When CsRbMnCl₄ (space group #11) is calculated with r2SCAN+U+rVV10, the mean Mn spin magnetic moment including the spin polarization it induces is 5 μ_B.
When Ca₃DySb₃ (space group #9) is calculated with r2SCAN+rVV10 (remark: 4f levels left out), the hull distance is 0.0 meV atom⁻¹, the mass per unit volume is 5.25 g/cc and the ΔE_f with SOC is -1.288 eV/atom.
When the (11-20) surface of MgCdHg3S5 (space group R3m) (8.3 Å film) is calculated with PBEsol, the surface energy γ is 0.3 J/m^2.
We ran r²SCAN on NpCr₂Si₂C (space group #123) and found that its Im ε_inter at ħω = 3 eV is 15 and its Im ε_inter at ħω = 5 eV is 11.
When Pt2IrO6 (space group C2/m) is calculated with r2SCAN+rVV10, the B/G is 1.76, the longitudinal acoustic velocity is 3.99 km s⁻¹, the transverse acoustic velocity is 2.27 km s⁻¹, the v_m is 2.52 km s⁻¹, the Debye temperature (Θ_D) is 331 K and the κ_min is 0.92 W/(m K).
When CaRhTeO₆ (space group #163) is calculated with r²SCAN, the hull distance is 16 meV atom⁻¹, the cohesive energy per atom is 4.59 eV/atom, the mass per unit volume is 5.22 g/cc and the ΔE_f with SOC is -1.606 eV/atom.
We ran HSE06 on GeSi₂C₃ (space group #8) ((001) in-plane biaxial strain of +2%) and found that its calculated minimum direct energy gap is 2.459 eV.
When Rb₂LiBO₃ (space group #5) is calculated with r²SCAN, the m_e* is 0.49 m₀.
We ran r2SCAN with HSE06 band edges on substitutional Mn on the Mg site (Mn_Mg) in MgBeSe₂ (space group #122) and found that its zero-phonon transition energy for electron capture by the q = +1 defect is 3.35 eV, its Franck-Condon shift d_FC for capture of an electron by a center of charge +1 is 0.32 eV, its average vibrational quantum for electron capture by a centre of charge +1 is 43 meV and its PL band maximum ħω_max for radiative capture of a CBM electron in charge state +1 is 3.04 eV.
When Fe₂As (diiron arsenide) (space group #129) is calculated with r²SCAN, the electric field gradient V_zz at As is -7.52 ×10²¹ V/m², the As quadrupolar asymmetry parameter η_Q is 0.00, the As quadrupolar coupling magnitude is 56.5 MHz and the highest-frequency As NQR line is 28.3 MHz.
When C₁₈H₁₅NO₃ (space group #2) is calculated with r2SCAN+rVV10, the atomic volume is 9 Å³/atom.
We ran r2SCAN+rVV10 on Pd (110)/1L-WSSe (S side down) and found that its unrelaxed separation energy per unit area is 1.540 J/m^2, its interfacial spacing is 2.158 angstrom and its work function Φ of the contact is 4.815 eV.
We ran RPA+ on HSE06's orbitals on diffusion of Al-site Mg via Al vacancies in corundum aluminium oxide (charge state -4) (remark: 1 of the search's elastic bands or relaxations gave no result, which could hide a lower path; The guest and the vacancy have formal charges of one sign, so they may repel, and be kept together only by the definition; this method missed its lab check) and found that its migration barrier in the (0 0 1) plane is 2.60 eV.
When Sr₃Bi₅ (space group #43) is calculated with r²SCAN, the atomic volume is 36 Å³/atom.
When Ag₇In (space group #225) is calculated with r²SCAN, the Ag phonon band center is 101 cm-1 and the In phonon band center is 108 cm-1.
When Cs₂Se (caesium selenide) (space group #225) is calculated with r²SCAN, the atomic volume is 50 Å³/atom.
When Sc₃Bi₂Te (space group #12) is calculated with r2SCAN+rVV10, the 3d-projected electron count per Sc site in the occupied bands is 1.8, the band center ε_3d − E_F of occupied Sc states is -2.67 eV, the 6s-projected electron count per Bi site in the occupied bands is 1.7, the band center ε_6s − E_F of occupied Bi states is -11.53 eV, the 6p-projected electron count per Bi site in the occupied bands is 4.0 and the band center ε_6p − E_F of occupied Bi states is -2.99 eV.
When the V₃WCr (001) surface (space group #12) (17.5-Å-thick slab) is calculated with PET-OMat-S (machine-learned potential), the surface energy γ is 2.8 J/m^2.
When ZrNiAs₂ (space group #129) is calculated with r²SCAN, the hyperbolic spectral bandwidth Δ(ħω) is 0.00 eV and the average interband contribution to Im(ε) in the 800–2500 nm range is 47.
When a (101)-oriented surface of Nb₅Si₃ (pentaniobium trisilicide) (space group #140) is calculated with r²SCAN, the surface energy γ is 2.7 J/m^2.
When Ba2Pt7Zn12 (space group P-6) is calculated with r²SCAN, the average Bader volume of Ba is 23.9 Å3, the average Bader volume of Pt is 23.3 Å3 and the average Bader volume of Zn is 13.1 Å3.
When Rb₂Al₂As₂O (space group #12) is calculated with PBEsol (remark: doubtful), the hole conductivity effective mass (directional harmonic mean) is 0.441 m₀.
When BaSr₂CaTe₄ (space group #10) (calculated at 300 K) is calculated with r2SCAN+rVV10, the lattice thermal conductivity along the a axis is 4.3 W/(m K), the lattice contribution to the b-axis thermal conductivity is 4.8 W/(m K) and the phonon thermal conductivity parallel to c is 4.5 W/(m K).
When SrNpN3 (space group C2/m) is calculated with r²SCAN, the average Bader volume of Sr is 17.0 Å3, the average Bader volume of Np is 14.2 Å3 and the average Bader volume of N is 14.4 Å3.